Computed values

Within r2SCAN+rVV10, MgPu2Br6 (space group C2/m, No. 12) is found to have an average Bader volume of Mg of 6.0 Å^3, an average Bader volume of Pu of 23.7 Å^3 and an average Bader volume of Br of 36.6 Å^3.
Hf5TaRu4 (space group P4/mmm, No. 123) was studied in r2SCAN, where its average Bader volume of Hf equals 13.5 Å^3, its average Bader volume of Ta equals 22.8 Å^3 and its average Bader volume of Ru equals 21.1 Å^3.
Ho2GeI2 (space group R-3m, No. 166) was studied in r2SCAN+rVV10, where its average Bader volume of Ho equals 17.2 Å^3, its average Bader volume of Ge equals 33.5 Å^3 and its average Bader volume of I equals 45.3 Å^3.
Within r2SCAN, VFeNiPt (space group I-4m2, No. 119) is found to have an average Bader volume of V of 9.5 Å^3, an average Bader volume of Fe of 11.2 Å^3, an average Bader volume of Ni of 11.8 Å^3 and an average Bader volume of Pt of 18.8 Å^3.
Within r2SCAN+rVV10, C5H6CdCl3N3O2 (space group C2/c, No. 15) is found to have an average Bader volume of Cd of 16.1 Å^3, an average Bader volume of C of 9.3 Å^3, an average Bader volume of O of 17.8 Å^3, an average Bader volume of N of 12.6 Å^3, an average Bader volume of H of 4.2 Å^3 and an average Bader volume of Cl of 31.3 Å^3.
CaAu4Zn9 (space group I4/mcm, No. 140) was studied in r2SCAN, where its average Bader volume of Ca equals 15.7 Å^3, its average Bader volume of Au equals 23.7 Å^3 and its average Bader volume of Zn equals 13.9 Å^3.
Within r2SCAN+rVV10, C16H14FeN2O4S (space group P-1, No. 2) is found to have an average Bader volume of N of 12.8 Å^3, an average Bader volume of H of 6.2 Å^3, an average Bader volume of Fe of 8.3 Å^3, an average Bader volume of C of 9.8 Å^3, an average Bader volume of O of 17.9 Å^3 and an average Bader volume of S of 27.6 Å^3.
Within r2SCAN+rVV10, Sr2RhAs (space group P21/m, No. 11) is found to have an average Bader volume of Sr of 21.1 Å^3, an average Bader volume of Rh of 32.3 Å^3 and an average Bader volume of As of 33.1 Å^3.
Li6CuB4O10 (space group P1) was studied in r2SCAN+U, where its average Bader volume of Li equals 3.1 Å^3, its average Bader volume of Cu equals 10.2 Å^3, its average Bader volume of B equals 1.5 Å^3 and its average Bader volume of O equals 15.9 Å^3.
Tl5I5Br (space group C2/m, No. 12) was studied in r2SCAN+rVV10, where its average Bader volume of Tl equals 31.4 Å^3, its average Bader volume of I equals 50.1 Å^3 and its average Bader volume of Br equals 38.1 Å^3.
Ta4Ru5Zn (space group P4/mmm, No. 123) was studied in r2SCAN, where its average Bader volume of Ta equals 13.1 Å^3, its average Bader volume of Ru equals 17.8 Å^3 and its average Bader volume of Zn equals 11.7 Å^3.
Within r2SCAN+rVV10, zinc-blende InP is found to have an average Bader volume of In of 21.4 Å^3 and an average Bader volume of P of 29.6 Å^3.